UCoGa5 [P4/mmm] by DFT (r2SCAN) -> conventional cell volume (Z = 1) 120.0 Å³
Fr3CsBrCl3 [Amm2] by r2SCAN+rVV10 -> unit cell volume (Z = 2) 717.8 Å³
Pb4S2TeSe [Fmm2] by MACE-MPA-0 (machine-learned potential) -> unit cell volume 987.8 Å³, number of formula units Z 4
BeZn3O4 [I-42m] by MS-PBEl -> cell volume V 170.2 Å³, number of atoms in the cell 16
V5Pt [Cmmm] by DFT (PBEsol) -> volume of the conventional unit cell 158.3 Å³, number of formula units Z 2, volume per atom 13.19 Å³
Mg2MnIBr5 [Cm] by SCAN+rVV10 -> unit cell volume (18 atoms) 504.8 Å³
RbGeH3 [P2_1/m] by DFT (r2SCAN) -> volume of the conventional unit cell 189.0 Å³, number of atoms in the cell 10
FeHfF6 [P-1] by r2SCAN+U -> volume of the conventional unit cell (Z = 1) 121.8 Å³